DFT results

RhTeBr (F$\bar{4}$3m); DFT (PBE); total spin moment: 0.00 μB/formula unit